{"formula": "CaHg2", "sg": "P6/mmm", "xc": "r²SCAN", "transparency bandwidth above the lowest plasmon energy [eV]": 0.00, "width of the hyperbolic energy window [eV]": 0.09, "C*": 12, "L*": 83, "a* value": 8, "CIELAB b*": 9}
{"formula": "AgBrF", "sg": "P4/mmm", "xc": "r²SCAN", "transparency bandwidth above the lowest plasmon energy [eV]": 2.22, "width of the hyperbolic energy window [eV]": 0.00, "C*": 23, "L*": 87, "a* value": -8, "CIELAB b*": 22}
{"formula": "NaTe", "sg": "P6_3/mmc", "xc": "r2SCAN+rVV10", "transparency bandwidth above the lowest plasmon energy [eV]": 0.71, "width of the hyperbolic energy window [eV]": 3.02, "C*": 1, "L*": 69, "a* value": 0.00, "CIELAB b*": -1}
{"formula": "BaCa3Pd", "sg": "Pm-3m", "xc": "r²SCAN", "transparency bandwidth above the lowest plasmon energy [eV]": 0.00, "width of the hyperbolic energy window [eV]": 0.00, "C*": 5, "L*": 76, "a* value": 5, "CIELAB b*": -1}
{"formula": "KBi", "sg": "P4/mmm", "xc": "r2SCAN+rVV10", "transparency bandwidth above the lowest plasmon energy [eV]": 0.19, "width of the hyperbolic energy window [eV]": 2.72, "C*": 1, "L*": 87, "a* value": 0.00, "CIELAB b*": -1}
{"formula": "sodium germanide", "sg": "P4/mmm", "xc": "r²SCAN", "transparency bandwidth above the lowest plasmon energy [eV]": 0.03, "width of the hyperbolic energy window [eV]": 1.68, "C*": 3, "L*": 86, "a* value": 0.00, "CIELAB b*": -3}
{"formula": "In2TeSe", "sg": "R-3m", "xc": "r²SCAN", "transparency bandwidth above the lowest plasmon energy [eV]": 0.00, "width of the hyperbolic energy window [eV]": 0.00, "C*": 20, "L*": 66, "a* value": -9, "CIELAB b*": -17}
{"formula": "AgCd2TaF6", "sg": "P-31m", "xc": "r²SCAN", "transparency bandwidth above the lowest plasmon energy [eV]": 1.06, "width of the hyperbolic energy window [eV]": 2.82, "C*": 3, "L*": 84, "a* value": -1, "CIELAB b*": 3}
{"formula": "RbPdH2", "sg": "P4/mmm", "xc": "r2SCAN+rVV10", "transparency bandwidth above the lowest plasmon energy [eV]": 0.00, "width of the hyperbolic energy window [eV]": 1.46, "C*": 35, "L*": 61, "a* value": 34, "CIELAB b*": -8}
{"formula": "CaInTe2", "sg": "I4_1/amd", "xc": "r2SCAN+rVV10", "transparency bandwidth above the lowest plasmon energy [eV]": 0.01, "width of the hyperbolic energy window [eV]": 0.69, "C*": 17, "L*": 68, "a* value": -11, "CIELAB b*": 13}
{"formula": "BaAuO2", "sg": "P4/mmm", "xc": "r2SCAN+rVV10", "transparency bandwidth above the lowest plasmon energy [eV]": 0.09, "width of the hyperbolic energy window [eV]": 1.73, "C*": 36, "L*": 52, "a* value": 34, "CIELAB b*": -11}